Task: estimate the MACE-MPA-0+D3(BJ) (machine-learned potential) result for cristobalite-type BPO4 [I-4] (+0.75% biaxial strain in the (001) plane).
Answer: min. optical phonon freq. at Γ (imag. as negative) 221.2 1/cm